1. CrOSe (C2/m, monoclinic), for T = 300 K: DFT (r2SCAN) median mean free path (MFP) of heat-conducting phonons 100 nm, v_median of heat-carrying phonons 3.0 km/s, median phonon lifetime (heat-carrying modes) 35 ps
2. Sn2Se3S (Pm, monoclinic), for T = 300 K: r²SCAN+rVV10 median mean free path (MFP) of heat-conducting phonons 41 nm, v_median of heat-carrying phonons 2.4 km/s, median phonon lifetime (heat-carrying modes) 14 ps